{"compound": "La₂ZnO₂", "space_group": "I4/mmm, #139", "method": "isotropic Eliashberg theory in r²SCAN", "r2SCAN-based isotropic Migdal–Eliashberg critical temperature corrected for spin-orbit interaction where applicable [K]": 3.8}